DFT results

- Na2Li3Si2H13 (space group P-1): r2SCAN meta-GGA net spin moment 0.0 μB/atom
- Ge2LuPd2 (space group I4/mmm): r2SCAN+rVV10 net spin moment 0.0 μB/atom
- Ba3MnO5 (space group I4/mcm): DFT (PBE) net spin moment 0.0 μB/atom
- AuKSb (space group Pmmn): r2SCAN meta-GGA net spin moment 0.0 μB/atom
- In2LiO6Sb (space group P21): r2SCAN meta-GGA net spin moment 0.0 μB/atom
- A15 SnZr3: r2SCAN meta-GGA net spin moment 0.2 μB/atom
- CGd2Te (space group P63/mmc): r2SCAN meta-GGA net spin moment 0.0 μB/atom
- NaLiSrFeN2 (space group P-4n2): r2SCAN meta-GGA net spin moment 0.0 μB/atom
- Br3CsCu2 (space group Cmcm): r2SCAN+rVV10 net spin moment 0.0 μB/atom
- Ni2O3 (space group R-3): r2SCANh net spin moment 0.0 μB/atom
- chromium diboride (space group P-6m2): DFT (PBE) net spin moment 0.0 μB/atom
- F4FeMg, (100) film, ~10 Å thick ({110} of the parent tetragonal lattice), outermost F replaced by Br: DFT (PBEsol) net spin moment 0.6 μB/atom
- LaCeFe2O6 (space group Pmc21): HSE06 hybrid DFT net spin moment 0.0 μB/atom
- rock-salt LuSe (space group Fm-3m): r2SCAN+rVV10 net spin moment 0.0 μB/atom
- AlCo2 (space group Fd-3m): DFT (PBE) net spin moment 0.8 μB/atom
- BaI4 (space group Cmcm): r2SCAN+rVV10 net spin moment 0.0 μB/atom